AgZn2WO6 (P1) was studied in r2SCAN, where its m<sub>h</sub>* (6° from b) equals 2.0 m₀, its m*<sub>h</sub> (12° off [10−1]) equals 11 m₀ and its m*<sub>h</sub> (21° off [101]) equals 22 m₀.

Within r2SCAN, Y2RhIrAl (Imm2) is found to have a perceptual lightness L* of 73, a redness (a*) of 5, a b* coordinate in CIELAB colour space of 1 and a CIELAB chroma of 5.

triclinic C<sub>9</sub>H<sub>9</sub>NO<sub>4</sub> (P-1, No. 2) was studied in r²SCAN+rVV10, where its electron effective mass m<sub>n</sub>* (density of states) equals 20 m₀, its N<sub>C</sub> (300 K) equals 2.2e+21 cm⁻³, its energy distance from the lowest conduction band to the next equals 0.01 eV, its hole effective mass m<sub>h</sub>* equals 3.8 m₀, its effective hole mass for density of states calculations equals 6.2 m₀ and its effective density of states in the valence band at 300 K equals 3.9e+20 cm⁻³.

Within r2SCAN, monoclinic FeCo<sub>2</sub>Ge<sub>4</sub> (C2/m, No. 12) is found to have a magnetization M of 0.0 μ_B/atom.